DFT results

compound; space group; method; result
MgCdSn₂O₆; No. 146; MACE-MPA-0 (machine-learned potential); "unit cell volume (hexagonal axes) 375.3 Å³; number of formula units Z 3"
LaPd₄In₂; No. 139; r2SCAN; "unit cell volume (14 atoms) 270.6 Å³; volume per atom 19.33 Å³"
Ba2SiO4; Fddd; MS0; unit cell volume (56 atoms) 981.0 Å³
AgIn₃As₂Se₂; No. 115; LDA; unit cell volume (Z = 1) 214.5 Å³
ScHfN2; P63/mmc; OFR2; unit cell volume (Z = 2) 91.29 Å³
In₆AlGaPtO₈; No. 216; r2SCAN; unit cell volume (68 atoms) 997.1 Å³
AlB2-type NbB₂; No. 191; RPBE; unit cell volume (3 atoms) 28.22 Å³
CaZnOS; No. 186; r2SCAN; "unit cell volume 138.0 Å³; number of atoms in the cell 8; volume per atom 17.25 Å³"
Ca₃SiI₂; No. 164; r2SCAN+rVV10; "unit cell volume (Z = 1) 203.5 Å³; volume per atom 33.92 Å³"
TiO₂; No. 164; r2SCAN+D3(BJ); unit cell volume (Z = 1) 34.53 Å³
Pt2Cd; I41/amd; r2SCAN; "unit cell volume 392.6 Å³; number of formula units Z 8; volume per atom 16.36 Å³"
Ti₃Mo₃Al₂C₄; No. 164; PBE; "unit cell volume 148.8 Å³; number of atoms in the cell 12"
Y2Cu3; Cmcm; r2SCAN; "unit cell volume 392.4 Å³; number of atoms in the cell 20"
InGa2AlP4; R3m; r2SCAN; "unit cell volume (hexagonal axes) 520.0 Å³; number of formula units Z 3"
Cd₂Hg₂SeTe₃; No. 38; Stillinger-Weber (force field); unit cell volume (16 atoms) 516.6 Å³
zinc blende CdTe; No. 216; PBE+D3(BJ); "unit cell volume 277.5 Å³; number of formula units Z 4; volume per atom 34.68 Å³"